DFT results

| Crystal | Symmetry | Theory | Remark | Total magnetic moment [μB/formula unit] |
|---|---|---|---|---|
| LaBiFe2O6 | P4/mmm | DFT (PBEsol) | another spin order may be lower | 5.64 |
| Ca3As2 | R-3c | DFT (r2SCAN) | - | 0.00 |